Computed values

Within r2SCAN+U, Mg2CrTaO6 [P21/m] is found to have a convex hull distance ΔE_hull of 101 meV atom⁻¹, a density ρ of 6.15 g/cm3 and a formation energy per atom including spin-orbit coupling of -2.895 eV/atom. yttrium(III) selenide (Y2Se3) [C2/c] was studied in r2SCAN+rVV10, where its convex hull distance ΔE_hull equals 24 meV atom⁻¹, its cohesive energy per atom equals 5.53 eV/atom and its density ρ equals 4.84 g/cm3. Measurements on Y2Se3 (Fddd) find a density of 5.13 g/cm³. Within r²SCAN, K2GeCl4F2 [C2/m] is found to have a convex hull distance ΔE_hull of 25 meV atom⁻¹, a cohesive energy per atom of 3.44 eV/atom and a density ρ of 2.63 g/cm3. CoSbO2Br [P21/m] was studied in r2SCAN+U+rVV10, where its convex hull distance ΔE_hull equals 47 meV atom⁻¹, its density ρ equals 5.79 g/cm3 and its formation energy per atom including spin-orbit coupling equals -1.168 eV/atom. Ac2Pu2O7 [Fd-3m] was studied in r2SCAN+U, where its convex hull distance ΔE_hull equals 0.0 meV atom⁻¹ and its density ρ equals 9.55 g/cm3. KAg2ReBr8 [P-1] was studied in r2SCAN+rVV10, where its convex hull distance ΔE_hull equals 45 meV atom⁻¹, its cohesive energy per atom equals 2.90 eV/atom, its density ρ equals 5.24 g/cm3 and its formation energy per atom including spin-orbit coupling equals -0.632 eV/atom. Within r2SCAN+rVV10, KBaI2Br [Cmcm] is found to have a convex hull distance ΔE_hull of 85 meV atom⁻¹, a cohesive energy per atom of 3.52 eV/atom, a density ρ of 3.92 g/cm3 and a formation energy per atom including spin-orbit coupling of -2.004 eV/atom. Within r²SCAN, RhPS [P213] is found to have a convex hull distance ΔE_hull of 17 meV atom⁻¹, a cohesive energy per atom of 4.78 eV/atom and a density ρ of 6.07 g/cm3. In experiments on RhPS (pyrite type), the density is 6.14 g/cm³ (298 K, X-ray density).